Compound & Symmetry & Functional & ¹¹⁹Sn QS [mm/s] \\
\hline
Cs$_2$SnH$_2$F$_4$ & #139 & r²SCAN+rVV10 & 3.45 \\